Computed values

AlP(110)/BaTe(100) / r²SCAN+rVV10 / work of separation: 0.413 J/m² / shortest distance across: 2.76 Å / interface dipole: 1.23 eV
Au(110)/GaAs(110) / r²SCAN+rVV10 (remark: this method failed a lab check: work of separation) / work of separation: 1.32 J/m²
Pm-3m HfRu(111) on I4/m Ga2Te5(100) / r²SCAN+rVV10 (remark: this method failed a lab check: work of separation) / work of separation: 2.99 J/m²
AuSn$_4$(010)/AlB2-type YSi$_2$(10$\bar{1}$0) / r²SCAN+rVV10 / work of separation: 1.30 J/m² / shortest distance across: 2.46 Å / contact potential: -0.40 eV
Zr$_2$N$_2$S(0001)/SrHBr(001) / r²SCAN+rVV10 / work of separation: 0.27 J/m² / shortest distance across: 3.30 Å / interface dipole: 0.29 eV
LaCd(110)/CoAl(110), lattice match 2 / r²SCAN+rVV10 / work of separation: 2.68 J/m² / shortest distance across: 2.51 Å / contact potential: -1.64 eV
SiGe(110)/ScAlN$_2$(110) [wurtzite (10-10)] / r²SCAN+rVV10 / work of separation: 1.77 J/m² / shortest distance across: 1.77 Å / interface dipole: 2.19 eV
Fm-3m LaBi(100) on P2/c MgWO4(010) / r²SCAN+rVV10 (remark: this method failed a lab check: work of separation) / work of separation: 0.98 J/m²
HfO$_2$(101) (tetragonal zirconia type)–Cu$_3$Au(111) interface / r²SCAN+rVV10 (remark: this method failed a lab check: a work of adhesion's change between two substrates) / work of separation: 0.80 J/m² / work of adhesion (at most twice the metal's surface energy): 0.80 J/m² / contact angle: 120 degrees
ZrMo$_2$O$_8$(001)/PbZrO$_3$(100) / r²SCAN+rVV10 / work of separation: 0.83 J/m² / shortest distance across: 1.93 Å / interface dipole: 0.28 eV
cubic ZnS(110)/Si$_3$Ge(112) [diamond structure (110)] / r²SCAN+rVV10 / work of separation: 1.97 J/m² / shortest distance across: 2.25 Å / interface dipole: -0.35 eV
ScRh$_3$(100)/ThP(100), lattice match 2 / r²SCAN+rVV10 / work of separation: 3.64 J/m² / shortest distance across: 2.28 Å / contact potential: 2.07 eV
GaBO$_3$(10$\bar{1}$1)/Ba$_2$ZnAs$_2$(010) / r²SCAN+rVV10 / work of separation: 1.40 J/m² / shortest distance across: 2.36 Å / interface dipole: 1.87 eV
InSe(0001) [P$\bar{6}$m2]/Rb$_2$SnCl$_6$(111) / r²SCAN+rVV10 / work of separation: 0.212 J/m² / shortest distance across: 3.51 Å / interface dipole: 0.209 eV
MnTiO$_3$(01$\bar{1}$2)/Ba$_2$MgWO$_6$(111) / r²SCAN+rVV10 / work of separation: 1.47 J/m² / shortest distance across: 2.01 Å / interface dipole: 2.14 eV
Ge(111)/LaNbO$_4$(22$\bar{1}$) / r²SCAN+rVV10 / work of separation: 1.08 J/m² / shortest distance across: 1.85 Å / interface dipole: 0.81 eV